1. monoclinic HfSrGeO5 (space group C2/c, No. 15): r2SCAN clamped-ion dielectric permittivity ε(∞) 3.51, ionic contribution to the dielectric constant 12.5, RI 1.87, birefringence magnitude 0.067, reflectance R (hν < Eg) 0.092, αe 12.2 Å³ per formula unit
2. tetragonal VZnAgO4 (space group I-4, No. 82): r2SCAN clamped-ion dielectric permittivity ε(∞) 3.90, ionic contribution to the dielectric constant 4.12, RI 1.97, birefringence magnitude 0.095, reflectance R (hν < Eg) 0.107, αe 12.5 Å³ per formula unit
3. monoclinic CoZnCuF6 (space group C2/c, No. 15): HSE06 clamped-ion dielectric permittivity ε(∞) 2.45, RI 1.56, birefringence magnitude 0.044, reflectance R (hν < Eg) 0.048, αe 7.97 Å³ per formula unit
4. hexagonal CuLa3GeSe7 (space group P63, No. 173): HSE06 clamped-ion dielectric permittivity ε(∞) 7.50, RI 2.74, birefringence magnitude 0.033, reflectance R (hν < Eg) 0.216, αe 50.0 Å³ per formula unit
5. monoclinic W2CrLiO8 (space group C2/c, No. 15): r2SCAN+U and HSE06 clamped-ion dielectric permittivity ε(∞) 4.73, ionic contribution to the dielectric constant 11.1, RI 2.18, birefringence magnitude 0.120, reflectance R (hν < Eg) 0.137, αe 17.0 Å³ per formula unit
6. YGG (Ga5Y3O12): r2SCAN clamped-ion dielectric permittivity ε(∞) 3.84, min ω_opt(Γ) 105 cm⁻¹, highest phonon frequency at Γ with the non-analytical term correction 750 cm⁻¹; vs measured: electronic permittivity 3.72 (garnet)
7. monoclinic ZnAg2GeS4 (space group Pc, No. 7): r2SCAN clamped-ion dielectric permittivity ε(∞) 6.33, min ω_opt(Γ) 34 cm⁻¹, highest phonon frequency at Γ with the non-analytical term correction 401 cm⁻¹, largest principal static dielectric constant 9.2
8. Ba3Sc4O9 (space group R-3): r2SCAN clamped-ion dielectric permittivity ε(∞) 4.33, ionic contribution to the dielectric constant 21.3, RI 2.08, birefringence magnitude 0.055, reflectance R (hν < Eg) 0.123, αe 28.9 Å³ per formula unit
9. GaSiS3 (space group P-31m): r2SCAN and r2SCAN+rVV10 clamped-ion dielectric permittivity ε(∞) 6.88, ionic contribution to the dielectric constant 7.09, RI 2.62, birefringence magnitude 0.676, reflectance R (hν < Eg) 0.201, αe 15.8 Å³ per formula unit
10. tetragonal Au2CaF8 (space group P4/mcc, No. 124): HSE06 clamped-ion dielectric permittivity ε(∞) 2.32, RI 1.52, birefringence magnitude 0.049, reflectance R (hν < Eg) 0.043, αe 12.9 Å³ per formula unit
11. tetragonal GeSi2P4 (space group P-42m, No. 111): HSE06 clamped-ion dielectric permittivity ε(∞) 11.7, RI 3.42, birefringence magnitude 0.110, reflectance R (hν < Eg) 0.300, αe 25.2 Å³ per formula unit
12. rhombohedral ZnSiF6 (space group R-3, No. 148): HSE06 clamped-ion dielectric permittivity ε(∞) 2.04, RI 1.43, birefringence magnitude 0.006, reflectance R (hν < Eg) 0.031, αe 5.45 Å³ per formula unit
13. orthorhombic MoO3 (space group Cmcm, No. 63): r2SCAN and r2SCAN+rVV10 (remark: has imaginary modes) clamped-ion dielectric permittivity ε(∞) 7.30, RI 2.70, birefringence magnitude 1.153, reflectance R (hν < Eg) 0.211, αe 7.94 Å³ per formula unit, highest polar LO phonon frequency 1071 cm⁻¹; vs measured: MoO3 (Pnma): electronic permittivity 5.7, refractive index 2.3
14. RbClO4 (space group Pnma): r2SCAN clamped-ion dielectric permittivity ε(∞) 2.17, ionic contribution to the dielectric constant 3.24, RI 1.47, birefringence magnitude 0.004, reflectance R (hν < Eg) 0.037, αe 6.71 Å³ per formula unit; vs measured: refractive index 1.4701 (at 589 nm)
15. hexagonal MnBaSi3O9 (space group P-6c2, No. 188): r2SCAN+U and HSE06 clamped-ion dielectric permittivity ε(∞) 3.19, ionic contribution to the dielectric constant 5.35, RI 1.78, birefringence magnitude 0.048, reflectance R (hν < Eg) 0.079, αe 18.2 Å³ per formula unit
16. orthorhombic La4O4Se2S (space group Amm2, No. 38): r2SCAN clamped-ion dielectric permittivity ε(∞) 6.50, ionic contribution to the dielectric constant 17.5, RI 2.55, birefringence magnitude 0.850, reflectance R (hν < Eg) 0.191, αe 35.2 Å³ per formula unit